Computed values

With DFT-r2SCAN, we obtain for a neutral Sn vacancy (V_Sn) in Ba2SnTe3 in P-3m1 (supercell size: 24 atoms) a mean outward displacement of first-shell atoms from the defect site of 0.067 Å and a maximum host-atom displacement of 0.148 Å.

Calculations on MnTiO3 in P-1 with DFT-HSE06 yield a computed bandgap of 3.0 eV.

With r2SCAN+rVV10, we obtain for VN3S2Br2 in P-1 a stiffness coefficient c44 of 8.0 GPa, a stiffness coefficient c55 of 14.9 GPa, a stiffness coefficient c66 of 6.1 GPa, a stiffness coefficient c14 of 2.5 GPa, a stiffness coefficient c15 of -4.7 GPa and a stiffness coefficient c16 of 1.3 GPa.

Calculations on vanadium at the Hf position in alpha-HfW2O8 with r2SCAN with HSE06 band edges yield a photoluminescence linewidth at 300 K for recombination of a conduction-band electron with the defect in charge state +1 of 0.66 eV.